According to r2SCAN, AuCd-type MoIr has a phonon entropy at 50 K of 4.0 J/(mol K), a phonon entropy at 100 K of 18.8 J/(mol K), a phonon entropy at 200 K of 45.8 J/(mol K), a phonon entropy at 298 K of 64.0 J/(mol K), a phonon entropy at 600 K of 97.8 J/(mol K) and a phonon entropy at 1000 K of 123.0 J/(mol K).
According to PBEsol+DMFT, a two-dimensional structure of HfTiV<sub>2</sub>Se<sub>8</sub> [C2/m, No. 12] (layer number N = 1) has an electronic heat capacity coefficient of 46.39 mJ/(mol K²).
According to r2SCAN+U+rVV10, Co(NH<sub>3</sub>)<sub>2</sub>Cl<sub>2</sub> [C2/m, No. 12] has a constant-volume heat capacity at 50 K of 38 J/(mol K), a constant-volume heat capacity at 100 K of 86 J/(mol K), a constant-volume heat capacity at 200 K of 129 J/(mol K), a constant-volume heat capacity at 298 K of 150 J/(mol K), a constant-volume heat capacity at 600 K of 186 J/(mol K) and a constant-volume heat capacity at 1000 K of 214 J/(mol K).
At the PBEsol+DMFT level, LaNiSi<sub>2</sub> [R3m, No. 160] shows an electronic heat capacity coefficient of 5.480 mJ/(mol K²).
At the r2SCAN+DMFT at 600 K with a fixed double counting level, Ti<sub>2</sub>NbB<sub>4</sub> [Immm, No. 71] shows a magnetic-ion contribution to the states at the poorer edge of the DMFT gap (0 if there is no gap or a wide band sets it) of 0.00 % and an electronic heat capacity coefficient by DMFT of 5.18 mJ/(mol K²).
According to r2SCAN, a-Fe<sub>55</sub>Co<sub>21</sub>P<sub>24</sub> (at.%) (remark: a learned potential made the glass) has a vibrational entropy at 300 K of 3.33 k_B per atom and a ZPE of 41.1 meV atom⁻¹.
At the r2SCAN level, half-Heusler MgCuSb [F-43m] shows a constant-volume heat capacity at 50 K of 21.9 J/(mol K), a constant-volume heat capacity at 100 K of 49.2 J/(mol K), a constant-volume heat capacity at 200 K of 66.6 J/(mol K), a constant-volume heat capacity at 298 K of 70.8 J/(mol K), a constant-volume heat capacity at 600 K of 73.8 J/(mol K) and a constant-volume heat capacity at 1000 K of 74.4 J/(mol K).
At the PBEsol level, CaLaSe<sub>2</sub> [P4/mmm, No. 123] shows a lowest optical phonon frequency at Γ (imaginary shown as negative) of 79.07 cm⁻¹, a direction-averaged CLTE at 300 K of 12.36 ppm/°C, a linear thermal expansion coefficient perpendicular to the c axis at 300 K of 12.26 ppm/°C, an α<sub>c</sub> at 300 K of 12.56 ppm/°C, a Grüneisen parameter at 300 K of 1.593 and a molar heat capacity at constant pressure and 300 K of 98.60 J/(mol K).